Simulation summary

When LaSc$_5$O$_9$ (space group Cm) is calculated with PBEsol, the cell volume is 354.4 Å³ and the number of formula units Z is 2.